1. NaGdCu2F8 (space group I422): r²SCAN+DMFT at 600 K, paramagnetic maximum DMFT instantaneous local moment √⟨m_z²⟩ 0.97 μ_B, largest long-lived local moment along one axis in paramagnetic DMFT 0.94 μ_B